| crystal | symmetry | theory | result |
|---|---|---|---|
| BaMgO2 | P3121 | r²SCAN | conventional cell volume 203.6 Å³; number of formula units Z 3 |
| Ba3Cr4O9 | #148 | PBE+U | conventional cell volume (hexagonal axes) 638.9 Å³; number of formula units Z 3 |
| Mg2Cd3Se5 | Cmc21 | r²SCAN | conventional cell volume 1112 Å³; number of formula units Z 4; volume per atom 27.80 Å³ |
| Li13MgScZr6N14 | #143 | r²SCAN | conventional cell volume 357.0 Å³; number of atoms in the cell 35 |
| Ga3Si6N11 | #189 | r²SCAN | conventional cell volume (Z = 1) 245.8 Å³; volume per atom 12.29 Å³ |
| Y6Mg23Rh | Fm-3m | r²SCAN | conventional cell volume (120 atoms) 2923 Å³; volume per atom 24.36 Å³ |
| CoPtAg2Al4 | #99 | HSE | conventional cell volume (Z = 1) 118.1 Å³ |
| LuY2Co9 | #166 | GGA-PBEsol | conventional cell volume (hexagonal axes, 36 atoms) 491.2 Å³ |
| SrMn2As2 | #139 | r2SCANh | conventional cell volume 224.1 Å³; number of formula units Z 2 |
| Rb2NiCl5 | I4mm | HISS | conventional cell volume 482.9 Å³; number of formula units Z 2 |
| BiHf23O48 | F222 | r²SCAN | conventional cell volume 6451 Å³; number of atoms in the cell 576 |
| Y2Pd2Cu3 | #12 | PET-OMat-S (machine-learned potential) | conventional cell volume (14 atoms) 249.0 Å³ |
| Ta2WPtSi4 | Pm | PET-OMat-S (machine-learned potential) | conventional cell volume 121.1 Å³; number of atoms in the cell 8 |
| Si-III | - | r²SCAN | conventional cell volume (16 atoms) 293.1 Å³ |
| BaZr2N2Se2 | #71 | r²SCAN | conventional cell volume 298.8 Å³; number of formula units Z 2; volume per atom 21.34 Å³ |
| Eu2H3Cl | P-3m1 | r²SCAN | conventional cell volume 93.67 Å³; number of formula units Z 1 |
| KBi2NbSe6 | #12 | GGA-PBEsol | conventional cell volume 1162 Å³; number of atoms in the cell 40 |
| Sn2GePb5 | Cmm2 | r²SCAN | conventional cell volume 602.6 Å³; number of atoms in the cell 16 |
| BaNiSi3 | #107 | r²SCAN | conventional cell volume 185.1 Å³; number of atoms in the cell 10 |
| Sr8LaRh | R-3m | GGA-PBE | conventional cell volume (hexagonal axes) 3028 Å³; number of atoms in the cell 60; volume per atom 50.46 Å³ |
| LiZnSBr | P3m1 | PET-OMat-S (machine-learned potential) | conventional cell volume (4 atoms) 89.56 Å³ |
| Ta2W5 | R-3m | LDA | conventional cell volume (hexagonal axes, Z = 3) 332.4 Å³ |
| KPdF3 | #227 | r²SCAN | conventional cell volume 1356 Å³; number of atoms in the cell 80; volume per atom 16.95 Å³ |
| ThPd4 | #83 | r²SCAN | conventional cell volume 354.2 Å³; number of formula units Z 4; volume per atom 17.71 Å³ |